Computed values

Crystal  Symmetry  Theory  Remark  Bulk over shear modulus  Longitudinal sound speed [km/s]  Transverse sound speed [km/s]  Mean sound speed [km/s]  Debye temperature [K]  Minimum lattice thermal conductivity [W/(m K)]  expt.
CaIn2TiO6  R3  DFT (r2SCAN)  -  2.57  6.72  3.40  3.81  490  1.4  -
Ti$_6$Zn$_2$CN  Fm$\bar{3}$m  DFT (r2SCAN)  metallic, and in good metals electrons carry most of the heat  1.50  7.72  4.58  5.07  627  1.6  -
PtBe5  F-43m  DFT (r2SCAN)  -  0.99  7.35  4.82  5.28  760  2.2  -
Sr$_2$PdZn$_2$P$_3$  P6$_3$/mmc  DFT (r2SCAN)  metallic, and in good metals electrons carry most of the heat  1.76  5.14  2.92  3.25  350  0.80  -
Ba$_5$Y$_8$Mn$_4$O$_{21}$  I4/m  r²SCAN+U  -  2.04  5.91  3.22  3.59  437  1.2  -
MgHg$_3$Se$_4$  P$\bar{4}$3m  r²SCAN+rVV10  -  3.91  3.18  1.39  1.57  153  0.36  -
AgAt  F-43m  r²SCAN+rVV10  -  8.29  2.23  0.72  0.82  73  0.18  -
CdO  P6$_3$/mmc  DFT (r2SCAN)  -  4.78  4.70  1.90  2.15  258  0.77  CdO (Fm-3m): Debye temperature = 450 K
SrCaAg4In2  R-3m  DFT (r2SCAN)  metallic, and in good metals electrons carry most of the heat  1.82  3.05  1.72  1.91  197  0.43  -
CaPtF$_6$  P$\bar{3}$1c  DFT (r2SCAN)  -  1.79  2.87  1.62  1.81  221  0.57  -
NbSe$_2$Br$_2$  C2/m  r²SCAN+rVV10  -  1.71  3.03  1.74  1.93  195  0.42  -
Ca$_3$Cr$_3$(PO$_4$)$_4$  P$\bar{1}$  r²SCAN+U  -  1.93  6.34  3.51  3.91  498  1.4  -
FeRu$_2$O$_6$  P4$_2$/mnm  r²SCAN+U  -  2.33  7.65  3.99  4.47  607  1.8  -
CrFe$_4$Rh  F$\bar{4}$3m  DFT (r2SCAN)  metallic, and in good metals electrons carry most of the heat  1.79  5.85  3.31  3.68  470  1.3  -
Sc$_4$Bi$_2$SbAs  P2/m  r²SCAN+rVV10  metallic, and in good metals electrons carry most of the heat  1.73  4.41  2.52  2.80  287  0.62  -
NdPS  Pnma  DFT (r2SCAN)  -  1.62  5.30  3.08  3.42  363  0.81  -
MgZrZn$_3$  Cmcm  DFT (r2SCAN)  metallic, and in good metals electrons carry most of the heat  1.89  4.96  2.76  3.07  354  0.87  -
hexagonal MnNiGa  P6$_3$/mmc  DFT (r2SCAN)  metallic, and in good metals electrons carry most of the heat  2.05  5.40  2.94  3.27  415  1.1  -
Ru$_2$Ge  Pnma  DFT (r2SCAN)  metallic, and in good metals electrons carry most of the heat  2.58  5.91  2.99  3.35  417  1.2  -
Fe$_2$CuAl$_2$  R$\bar{3}$m  DFT (r2SCAN)  metallic, and in good metals electrons carry most of the heat  2.37  6.09  3.16  3.54  454  1.3  -
YbNi4P2  P42/mnm  DFT (r2SCAN)  metallic, and in good metals electrons carry most of the heat  2.11  5.67  3.06  3.41  437  1.2  -
C$_7$H$_{13}$NO$_2$S$_2$  P2$_1$  r²SCAN+rVV10  -  1.66  4.04  2.33  2.59  374  1.1  -
MgCuIn  P-62m  DFT (r2SCAN)  metallic, and in good metals electrons carry most of the heat  2.15  4.32  2.32  2.59  293  0.72  -
Y$_2$MnIr$_3$P$_4$  P$\bar{4}$m2  DFT (r2SCAN)  metallic, and in good metals electrons carry most of the heat  2.96  4.97  2.40  2.70  317  0.85  -